According to r²SCAN, Sc4PSeS2 (space group P2/m) has an elastic tensor component C44 of 78.5 GPa, an elastic tensor component C55 of 77.6 GPa, an elastic tensor component C66 of 61.7 GPa, an elastic tensor component C15 of -22.6 GPa, an elastic tensor component C25 of 23.6 GPa and an elastic tensor component C35 of 1.1 GPa.
At the r²SCAN level, AgMg2Ca8 (space group C2/m, monoclinic) shows a heat of formation of -0.05 eV per atom.
At the r2SCAN + spin-orbit coupling level, Zn3ScAlO6 (space group R3m) shows a spin splitting of the valence band of 0.00 meV and a conduction-band spin splitting Δc of 0.00 meV.
According to r²SCAN, Ru2CoW (space group P4/mmm, tetragonal) has a Fermi-level density of states g(EF) in the presence of SOC of 0.76 per eV per atom and a binding energy per atom relative to free atoms (SOC included) of 6.05 eV per atom.
According to HSE, InMnCa2O5 (space group P2_1, monoclinic) has a theoretical min. direct gap of 3.17 eV.
According to r²SCAN, CaLa2ZrO6 (space group P21/c) has a calculated density of 5.75 g/cm^3, a formation energy with respect to competing phases of -1 meV/atom and a cohesive energy of the solid of 6.92 eV per atom.
According to r2SCAN+U+rVV10, MnK4Br6 (space group R-3c, rhombohedral) has an electric field gradient Vzz at Mn of -0.041 ×10²¹ V/m², an EFG asymmetry parameter η at the Mn site of 0.00, an abs(CQ) for Mn of 0.325 MHz, a highest zero-field quadrupole resonance frequency of the Mn nuclei of 0.098 MHz, an electric field gradient Vzz at Br of 10.5 ×10²¹ V/m² and an EFG asymmetry parameter η at the Br site of 0.26.
At the HSE level, Ti2Pt3 (space group C2/m) shows a lowest optical phonon frequency at Γ (imaginary shown as negative) of 86.52 cm⁻¹.